Calculated properties

GeHf₃P₂ [Immm]
functional: r²SCAN
absorption of a small sphere in water (400 to 700 nm): 14 μm²/μm³
absorption of a small sphere in water (700 to 1350 nm): 9.4 μm²/μm³

ordered Mg₀.₂₅Zn₀.₅Cd₀.₂₅Te [Pm]
functional: PBEsol
electron effective mass: 0.10 electron masses

InRhSm [P-62m]
functional: r²SCAN
permittivity at 633 nm (ε1): 2.5
permittivity at 633 nm (ε2): 16

Cs₂K [I4/mcm]
functional: r²SCAN
density: 1.51 g/cm³
energy above competing phases: 16 meV/atom
cohesive energy: 0.73 eV/atom

InS₆Sm₃ [Pnnm]
functional: r²SCAN
electron mass (along c): 0.33 m_e
electron mass (along a): 0.60 m_e
electron mass (along b): 1.4 m_e

AsIrNiO₆ [P-31c]
functional: r2SCAN+U
states at the Fermi level per eV per atom of its element (Ni 3d): 0.019
states at the Fermi level per eV per atom of its element (Ir 5d): 0.63
states at the Fermi level per eV per atom of its element (As 4s): 0.021
states at the Fermi level per eV per atom of its element (As 4p): 0.011
states at the Fermi level per eV per atom of its element (O 2p): 0.094

monolayer PdSe2 on Al(111)
functional: r2SCAN+rVV10
remark: the sheet didn't stay whole
unrelaxed work of separation: 1.96 J/m²
spacing: 2.26 Å
work function of the contact: 4.12 eV
change of vacuum level on adding the sheet: 0.948 eV

P63/mmc Ti2AlC(0001) on Pm-3m YAg(111)
functional: r2SCAN+rVV10
work of separation: 3.00 J/m²
shortest distance across: 2.80 Å
contact potential: 1.33 eV

ordered Hf₀.₅Ti₁.₅CN [P4/mmm], neutral point defect V_N (next to 6 Ti), 32-site supercell
functional: PBEsol
density of states within about 0.4 eV of the Fermi level: 0.279 states/eV per atom

chalcopyrite As₂CdGe, point defect As_Ge
functional: HSE06
transition level above valence band (+1/0): 0.52 eV
transition level below conduction band (+1/0): 0.00 eV

CGaMo₂ MAX phase, point defect Bi_Mo, on 1 of 16 sublattice sites
functional: HSE12
density of states within about 0.4 eV of the Fermi level: 0.395 states/eV per atom

Am₂Br₆Li [C2/m]
functional: r2SCAN+rVV10
states at Fermi level with spin-orbit coupling: 0.85 per eV per atom

(100)-oriented RhSc₅ surface [C2/m], Sc-terminated, with Sc and ScRh beneath
functional: r²SCAN
work function: 3.08 eV

Zn3SeS2 [Cc], Zn vacancy, site 4a at 0.02 0.24 0.5
functional: HSE06
transition level above valence band (+2/0): 0.48 eV
transition level below conduction band (+2/0): 2.50 eV
transition level above valence band (0/-1): 0.80 eV
transition level below conduction band (0/-1): 2.19 eV
transition level above valence band (-1/-2): 0.91 eV
transition level below conduction band (-1/-2): 2.07 eV

CaF₆PbRb₂ [Fm-3m]
functional: r²SCAN
field gradient Vzz (Rb): 0.00 ×10²¹ V/m²
field gradient Vzz (Ca): 0.00 ×10²¹ V/m²
field gradient Vzz (Pb): 0.00 ×10²¹ V/m²
field gradient Vzz (F): 1.59 ×10²¹ V/m²
field gradient's asymmetry (F): 0.00

Pb5CuBr12 [C2/m]
functional: r2SCAN+U+rVV10
magnetisation: 0.019 T